Task: estimate the r²SCAN result for tetragonal Ru2Ta2Y (space group I4/mmm, tetragonal).
Answer: interband imaginary permittivity ε″ at 3 eV 18 and interband imaginary permittivity ε″ at 5 eV 12

Q: What does r²SCAN give for tetragonal SnZn4La2Ge3 (space group P-4m2, tetragonal)?
A: The interband imaginary permittivity ε″ at 0.5 eV is 46, the interband imaginary permittivity ε″ at 0.75 eV is 43, the interband imaginary permittivity ε″ at 1 eV is 39, the interband imaginary permittivity ε″ at 1.25 eV is 30, the interband imaginary permittivity ε″ at 1.5 eV is 30 and the interband imaginary permittivity ε″ at 2 eV is 27.

Task: estimate the r²SCAN result for SrCaCuGa (space group Amm2).
Answer: interband imaginary permittivity ε″ at 3 eV 5.9 and interband imaginary permittivity ε″ at 5 eV 4.4

Q: What does r2SCAN+rVV10 give for Au3ZrTe4 (space group P-43m)?
A: The interband imaginary permittivity ε″ at 0.5 eV is 14, the interband imaginary permittivity ε″ at 0.75 eV is 8.0, the interband imaginary permittivity ε″ at 1 eV is 3.7, the interband imaginary permittivity ε″ at 1.25 eV is 1.5, the interband imaginary permittivity ε″ at 1.5 eV is 1.0 and the interband imaginary permittivity ε″ at 2 eV is 4.7.

Q: What does r²SCAN give for FePtAu2 (space group P4mm)?
A: The interband imaginary permittivity ε″ at 3 eV is 14 and the interband imaginary permittivity ε″ at 5 eV is 6.3.

Q: What does r²SCAN give for orthorhombic NiSc4Si8 (space group Pmm2, orthorhombic)?
A: The interband imaginary permittivity ε″ at 3 eV is 18 and the interband imaginary permittivity ε″ at 5 eV is 11.

Task: estimate the r²SCAN result for PtAg3 (space group P-6m2).
Answer: interband imaginary permittivity ε″ at 0.5 eV 37, interband imaginary permittivity ε″ at 0.75 eV 26, interband imaginary permittivity ε″ at 1 eV 32, interband imaginary permittivity ε″ at 1.25 eV 15, interband imaginary permittivity ε″ at 1.5 eV 9.4 and interband imaginary permittivity ε″ at 2 eV 7.6

Q: What does r²SCAN give for SrCdGa3 (space group I-4m2)?
A: The interband imaginary permittivity ε″ at 3 eV is 17 and the interband imaginary permittivity ε″ at 5 eV is 4.9.

Task: estimate the r²SCAN result for orthorhombic AlAg5La6 (space group Cmmm, orthorhombic).
Answer: interband imaginary permittivity ε″ at 3 eV 8.1 and interband imaginary permittivity ε″ at 5 eV 5.0

Task: estimate the r²SCAN result for hexagonal Nb3Se3S (space group P63/m, hexagonal).
Answer: interband imaginary permittivity ε″ at 0.5 eV 13, interband imaginary permittivity ε″ at 0.75 eV 4.7, interband imaginary permittivity ε″ at 1 eV 6.7, interband imaginary permittivity ε″ at 1.25 eV 19, interband imaginary permittivity ε″ at 1.5 eV 16 and interband imaginary permittivity ε″ at 2 eV 15

Q: What does r²SCAN give for TiPdAu4 (space group C2/m)?
A: The interband imaginary permittivity ε″ at 0.5 eV is 51, the interband imaginary permittivity ε″ at 0.75 eV is 52, the interband imaginary permittivity ε″ at 1 eV is 46, the interband imaginary permittivity ε″ at 1.25 eV is 36, the interband imaginary permittivity ε″ at 1.5 eV is 28 and the interband imaginary permittivity ε″ at 2 eV is 27.

Q: What does r²SCAN give for monoclinic Ga2Ca3Ge2 (space group C2/m, monoclinic)?
A: The interband imaginary permittivity ε″ at 3 eV is 13 and the interband imaginary permittivity ε″ at 5 eV is 6.9.

Q: What does r²SCAN give for Sc2PTe (space group R3m)?
A: The interband imaginary permittivity ε″ at 3 eV is 10 and the interband imaginary permittivity ε″ at 5 eV is 7.9.

Q: What does r2SCAN+rVV10 give for La6As3P2Se (space group C2/m)?
A: The interband imaginary permittivity ε″ at 0.5 eV is 0.45, the interband imaginary permittivity ε″ at 0.75 eV is 0.19, the interband imaginary permittivity ε″ at 1 eV is 0.17, the interband imaginary permittivity ε″ at 1.25 eV is 1.0, the interband imaginary permittivity ε″ at 1.5 eV is 3.7 and the interband imaginary permittivity ε″ at 2 eV is 7.3.

Task: estimate the r²SCAN result for tetragonal ZnPt9Zr2 (space group P4/mmm, tetragonal).
Answer: interband imaginary permittivity ε″ at 3 eV 23 and interband imaginary permittivity ε″ at 5 eV 9.1

Task: estimate the r²SCAN result for rhombohedral ScYS2 (space group R-3m, rhombohedral).
Answer: interband imaginary permittivity ε″ at 3 eV 1.1 and interband imaginary permittivity ε″ at 5 eV 4.0